DFT results

PBEsol gives CoTe [P63/mmc] a conventional cell volume (Z = 2) of 66.86 Å³. SG4 gives NbAu [Cmme] a conventional cell volume of 136.8 Å³, a number of formula units Z of 4 and a volume per atom of 17.10 Å³. r²SCAN+rVV10 gives C10H22N4S2 [P21/c] a conventional cell volume of 707.6 Å³, a number of atoms in the cell of 76 and a volume per atom of 9.310 Å³. mBEEF predicts that full-Heusler TaFe2Al [Fm-3m] has a conventional cell volume (16 atoms) of 198.3 Å³. r²SCAN+D3(BJ) predicts that BaSnO2 [Pmmn] has a conventional cell volume of 190.4 Å³, a number of formula units Z of 2 and a volume per atom of 23.80 Å³. BEEF-vdW gives orthorhombic diruthenium trisilicide a conventional cell volume of 558.4 Å³, a number of atoms in the cell of 40 and a volume per atom of 13.96 Å³. PBEsol predicts that MgZn3Se4 [R3m] has a conventional cell volume (hexagonal axes) of 558.0 Å³ and a number of atoms in the cell of 24. PET-OMat-S (machine-learned potential) gives CoAlGe [Pnma] a conventional cell volume of 175.7 Å³ and a number of formula units Z of 4.